Computed values

tetragonal BaAl₂Sn₂(100) (P4/nmm, no. 129), 7.6 Å film / HSE (remark: doubtful) / density of states within about 0.2 eV of the Fermi energy: 0.290 states/eV per atom
1T-vanadium(IV) sulfide / r²SCAN+DMFT at 600 K with a fixed double counting, paramagnetic / DMFT gap in the paramagnetic phase: 0.0 eV / m*/m_DFT from DMFT: 1.42 / largest equal-time local moment ⟨m_z²⟩^(1/2) from dynamical mean-field theory (DMFT): 1.80 μ_B / largest persistent on-site moment along one axis in the paramagnetic DMFT solution: 0.42 μ_B
tetragonal Ca₂Ag₂Zn (P4/mbm, no. 127) / r²SCAN / zinc electric field gradient (Vzz): 3.61 ×10²¹ V/m² / EFG asymmetry parameter η at the Zn site: 0.00 / magnitude of the Zn quadrupole coupling constant: 10.7 MHz / highest ν_NQR(Zn): 3.20 MHz
monoclinic CdPSeS₂ (C2/m, no. 12) / PBEsol+D3(BJ) / formation energy per atom: -0.42 eV/atom